formula & symmetry & case & method & AMSET-calculated hole mobility μh at 600 K [cm²/(V s)] & second-best-axis μp at 600 K computed with AMSET [cm²/(V s)] & Fröhlich scattering fraction for holes in the impurity-free crystal at 600 K [%] & inverse hole lifetime due to polar phonons in the impurity-free crystal at 600 K [per ps] & μh (p = 10¹⁹ cm⁻³, 600 K, AMSET) [cm²/(V s)] & AMSET electrical conductivity at 600 K for a hole concentration of 10¹⁹ cm⁻³ [S/cm] \\
\hline
Rb4Zn6Ga4SnSb12 & I-43m & temperature: 600, bands: hse06, carriers: holes, doping: 19 & AMSET without the carriers' screening of phonons (r2SCAN's bands fitted to HSE06's, with spin-orbit coupling) & 36 & 36 & 86 & 43.9 & 29 & 46 \\
AlGaAuCuTe4 & I-4 & temperature: 600, bands: hse06, carriers: holes, doping: 19 & AMSET without the carriers' screening of phonons (r2SCAN's bands fitted to HSE06's, with spin-orbit coupling) & 66 & 62 & 93 & 47.0 & 51 & 82 \\